{"formula": "orthorhombic Cr2MoNb2Ta", "sg": "Cmmm, orthorhombic", "xc": "r2SCAN meta-GGA", "conventional cell volume (12 atoms) [Å³]": 185.1}
{"formula": "CdZn5OTe5", "sg": "P3m1", "xc": "DFT (PBEsol)", "conventional cell volume [Å³]": 313.7, "number of atoms in the cell": 12, "volume per atom [Å³]": 26.14}
{"formula": "hexagonal GeTa", "sg": "P63/mmc, hexagonal", "xc": "MACE-MPA-0 (machine-learned potential)", "conventional cell volume (Z = 2) [Å³]": 87.26}
{"formula": "La5As4S", "sg": "I4/mmm", "xc": "DFT (PBEsol)", "conventional cell volume (Z = 2) [Å³]": 554.8}
{"formula": "orthorhombic AgAu2CaIn3Y2", "sg": "Amm2, orthorhombic", "xc": "PET-MAD-S 1.6 (machine-learned potential)", "conventional cell volume [Å³]": 415.1, "number of formula units Z": 2}
{"formula": "tetragonal Al6RhRu5", "sg": "P4/mmm, tetragonal", "xc": "r2SCAN meta-GGA", "conventional cell volume (12 atoms) [Å³]": 159.0}
{"formula": "monoclinic GaS2Se3Y6", "sg": "C2/m, monoclinic", "xc": "r2SCAN+rVV10", "conventional cell volume [Å³]": 556.6, "number of atoms in the cell": 24}
{"formula": "monoclinic ordered KPbAs0.5Sb0.25P0.25", "sg": "Cm, monoclinic", "xc": "r2SCAN meta-GGA", "conventional cell volume (24 atoms) [Å³]": 819.1}